{"compound": "Zn3InGaO6", "space_group": "R3m", "system": "Sn on In's site", "method": "HSE", "trap level E_t − E_v (1+/0) [eV]": 2.77, "trap depth E_c − E_t (1+/0) [eV]": 0.03}
{"compound": "copper magnesium vanadium oxide CuMgVO4", "space_group": "Cmcm, orthorhombic", "system": "antisite vanadium on the Mg sublattice", "method": "HSE", "remark": "further charges may be stable", "trap level E_t − E_v (1+/0) [eV]": 1.49, "trap depth E_c − E_t (1+/0) [eV]": 1.15, "trap level E_t − E_v (0/1-) [eV]": 2.41, "trap depth E_c − E_t (0/1-) [eV]": 0.23}
{"compound": "BiPS4 (bismuth thiophosphate)", "space_group": "Ibca, orthorhombic", "system": "missing Bi atom, Wyckoff position 8e at (0, 0.25, 0.36)", "method": "HSE", "remark": "further charges may be stable", "trap level E_t − E_v (3+/1+) [eV]": 0.55, "trap depth E_c − E_t (3+/1+) [eV]": 1.74, "trap level E_t − E_v (1+/3-) [eV]": 1.20, "trap depth E_c − E_t (1+/3-) [eV]": 1.08}
{"compound": "Cu2HgGeSeS3", "space_group": "Cm", "system": "Se vacancy", "method": "DD-RSH-CAM", "trap level E_t − E_v (0/1-) [eV]": 1.25, "trap depth E_c − E_t (0/1-) [eV]": 0.01}
{"compound": "cesium praseodymium sulfide CsPrS2", "space_group": "R-3m, rhombohedral", "system": "S interstitial", "method": "r2SCAN+rVV10 with HSE06 band edges", "remark": "4f levels left out", "trap level E_t − E_v (2+/0) [eV]": 0.64, "trap depth E_c − E_t (2+/0) [eV]": 2.37, "trap level E_t − E_v (0/2-) [eV]": 2.75, "trap depth E_c − E_t (0/2-) [eV]": 0.25}
{"compound": "amorphous TeO2", "system": "N on O's site, mean over sites", "method": "HSE", "remark": "this method failed its lab check; a learned potential made the glass", "trap level E_t − E_v (1+/0) [eV]": 2.07, "trap depth E_c − E_t (1+/0) [eV]": 1.85, "trap level E_t − E_v (0/1-) [eV]": 1.04, "trap depth E_c − E_t (0/1-) [eV]": 2.88, "trap level E_t − E_v (1+/1-) [eV]": 1.55, "trap depth E_c − E_t (1+/1-) [eV]": 2.37}
{"compound": "barium strontium tungsten oxide Ba2SrWO6", "space_group": "C2/m, monoclinic", "system": "N substitutional on O, on the 8j site with fractional coordinates 0.04, 0.27, 0.32", "method": "r2SCAN with HSE06 band edges", "trap level E_t − E_v (3+/2+) [eV]": 0.72, "trap depth E_c − E_t (3+/2+) [eV]": 3.58, "trap level E_t − E_v (2+/1+) [eV]": 1.81, "trap depth E_c − E_t (2+/1+) [eV]": 2.49, "trap level E_t − E_v (1+/1-) [eV]": 2.02, "trap depth E_c − E_t (1+/1-) [eV]": 2.28}
{"compound": "cadmium beryllium sulfide CdBeS2", "space_group": "Pna2_1, orthorhombic", "system": "Cd interstitial", "method": "r2SCAN with HSE06 band edges", "trap level E_t − E_v (1-/2-) [eV]": 3.36, "trap depth E_c − E_t (1-/2-) [eV]": 0.24}
{"compound": "Ga2TeSe2", "space_group": "I4_1md, tetragonal", "system": "F substitutional on Se", "method": "HSE", "trap level E_t − E_v (1+/1-) [eV]": 1.37, "trap depth E_c − E_t (1+/1-) [eV]": 1.15}
{"compound": "amorphous HfSiO4", "system": "Nb on Hf's site, mean over sites", "method": "HSE", "remark": "this method failed its lab check; a learned potential made the glass", "trap level E_t − E_v (1+/0) [eV]": 3.86, "trap depth E_c − E_t (1+/0) [eV]": 2.08, "trap level E_t − E_v (0/1-) [eV]": 4.84, "trap depth E_c − E_t (0/1-) [eV]": 1.10}
{"compound": "sinoite (disilicon dinitride oxide)", "system": "nitrogen–silicon divacancy", "method": "r²SCAN", "remark": "v_N–v_Si(-2) can rearrange into a lower defect; v_N–v_Si(-3) can rearrange into a lower defect; v_N–v_Si(-3) may not be converged; v_N–v_Si can rearrange into a lower defect", "trap level E_t − E_v (2-/3-) [eV]": 2.98}
{"compound": "2H-molybdenum disulphide", "space_group": "P6_3/mmc, hexagonal", "system": "complex formed by a Cl substitutional on S and a W substitutional on Mo", "method": "HSE", "trap level E_t − E_v (1+/0) [eV]": 0.91, "trap depth E_c − E_t (1+/0) [eV]": 0.53}
{"compound": "Cu3PSe4 (copper selenophosphate)", "space_group": "Pmn2_1, orthorhombic", "system": "N substitutional on Se, position 2a, x/a = 0, y/b = 0.15, z/c = 0.62", "method": "r2SCAN with HSE06 band edges", "trap level E_t − E_v (0/1-) [eV]": 0.04, "trap depth E_c − E_t (0/1-) [eV]": 1.02}
{"compound": "potassium bismuth fluoride KBi4F13", "space_group": "I-4, tetragonal", "system": "antisite K on the Bi sublattice", "method": "r2SCAN with HSE06 band edges", "remark": "further charges may be stable", "trap level E_t − E_v (1-/2-) [eV]": 1.43, "trap depth E_c − E_t (1-/2-) [eV]": 5.17}
{"compound": "MgSeO4 (magnesium selenate)", "space_group": "Pnma, orthorhombic", "system": "H interstitial", "method": "HSE", "trap level E_t − E_v (1+/1-) [eV]": 3.42, "trap depth E_c − E_t (1+/1-) [eV]": 2.21}
{"compound": "BiTaO4", "space_group": "Pnna", "system": "interstitial O", "method": "HSE", "trap level E_t − E_v (2+/1+) [eV]": 0.65, "trap depth E_c − E_t (2+/1+) [eV]": 3.81, "trap level E_t − E_v (1+/0) [eV]": 1.19, "trap depth E_c − E_t (1+/0) [eV]": 3.26, "trap level E_t − E_v (0/2-) [eV]": 2.28, "trap depth E_c − E_t (0/2-) [eV]": 2.17}